First-principles data

r2SCAN+D3(BJ)+SOC predicts that lithium zinc bismuth fluoride (LiZnBiF6) (space group P3) has a hole mass (harmonic mean over directions) of 2.673 m_e. HSE06 hybrid DFT predicts that CuS2Br (space group P21/c) has a calculated band gap of 1.70 eV. r2SCAN meta-GGA gives hafnium cobalt ruthenium carbide (HfCoRu2C) (space group P4/mmm) a magnetic moment of 0.23 μB/atom. DFT (PBEsol) predicts that Sc3GeTe2 (space group P-3m1) (on the lattice of Y3GeTe2) has a density of states within about 0.2 eV of the Fermi level of 0.549 states/eV per atom, a Drude plasma energy (mean over directions) of 3.054 eV, a Drude plasma energy (in the basal plane) of 3.132 eV, a Drude plasma energy (along c) of 2.891 eV, a resistivity times mean free path, ρλ (mean over directions) of 23.31 10⁻¹⁶ Ω m² and a resistivity times mean free path, ρλ (in the basal plane) of 22.32 10⁻¹⁶ Ω m². r2SCAN meta-GGA predicts that copper chromium hafnium sulfide (CuCrHfS4) (space group Cm) (at 600 K) has a median speed (heat carriers along the best direction) of 2.0 km/s and a median lifetime (heat carriers along the best direction) of 8.2 ps. r2SCAN meta-GGA gives intermetallic SrCaPtAg (space group Amm2) a nearest neighbours (Pt–Ag) of 2.79 Å, a nearest neighbours (Ca–Ag) of 3.11 Å and a nearest neighbours (Sr–Pt) of 3.12 Å. r2SCAN meta-GGA predicts that RhPtGa2 (space group P4/mmm) has a states at the Fermi level per eV per atom of its element (Rh 4d) of 0.40, a states at the Fermi level per eV per atom of its element (Pt 5d) of 0.19, a states at the Fermi level per eV per atom of its element (Ga 4s) of 0.12 and a states at the Fermi level per eV per atom of its element (Ga 4p) of 0.15. HSE06 hybrid DFT predicts that Ni on Mo's site in Al2MoO6 (space group P42/mnm) (remark: further charges may be stable) has a transition level above valence band (0/-1) of 0.07 eV, a transition level below conduction band (0/-1) of 2.13 eV, a transition level above valence band (-1/-2) of 0.75 eV and a transition level below conduction band (-1/-2) of 1.46 eV. HSE06 hybrid DFT gives Mg3Ta4O12F2 (space group P21/c) a calculated band gap of 5.06 eV. HSE06 hybrid DFT predicts that NbMoCN (space group R3m) (on the lattice of NbZrCN) (remark: without LO-TO splitting) has a highest zone-center phonon of 640 cm-1. r2SCAN meta-GGA gives ErNiRu (space group Imma) a bulk modulus of 160 GPa. r2SCAN+SOC gives cubic Ag2O (space group Pn-3m) (remark: The undoped crystal's own electrons and holes change the coefficient by 10 μV/K or more up to 10¹⁹ per cm³ at 300 K, up to 10²⁰ at 600 K and up to 10²⁰ at 900 K, and the second set's often at heavier doping and lower temperature too. Those values, of which some even have their sign reversed, hang on the gap, and on giving electrons and holes the same relaxation time. r2SCAN usually makes a gap too narrow. HSE06 gives these bands a gap of 0.99 eV) a undoped carriers of each sign (300 K) of 1.5e+18 per cm³, a undoped carriers of each sign (600 K) of 1.4e+19 per cm³ and a undoped carriers of each sign (900 K) of 4e+19 per cm³.